| Compound | Space group | measured | Method | Remark | Enthalpy of formation [eV atom⁻¹] |
|---|---|---|---|---|---|
| β-Ga2Se3 | Cc | Ga2Se3 (cubic, F-43m): formation enthalpy -408.8 kJ/mol (298 K) | DFT-r2SCAN | - | -0.70 |
| Ni₉InSb₂ | P3̄m1 | - | PET-OMat-S (machine-learned potential) | - | -0.13 |
| Zr₂Al₂Si₂C₅ | R3̄m | - | SG4 | doubtful: it includes the strain energy of another functional's geometry | -0.34 |
| Nb₂Ru₅Ir | Pmmm | - | DFT (LDA) | doubtful: it includes the strain energy of another functional's geometry | -0.21 |
| K₃ScCl₆ | R3̄ | - | r²SCAN+rVV10 | - | -2.40 |
| rhodium triarsenide | Im3̄ | - | HSEsol | - | -0.65 |
| ZrRu₅Si₄ | P4/mmm | - | SOGGA | - | -0.73 |
| Ag6Au5 | C2/m | - | r²SCAN+rVV10 | - | -0.01 |
| ZnPbF₆ | R3̄ | - | optB88-vdW | - | -2.22 |
| FeGa₂VO₆ | C2/c | - | r²SCAN+U | - | -2.10 |
| Sr₂RhZnN | P4/mmm | - | MS0 | - | -0.38 |
| BaPb₂P₂ | R3̄m | - | r²SCAN+rVV10 | - | -0.64 |